Computed values

Within hybrid DFT (HSE06), Ba1 Cu1 F1 Te1 (P4/nmm, tetragonal) is found to have a net magnetic moment of 0.00 μB/formula unit.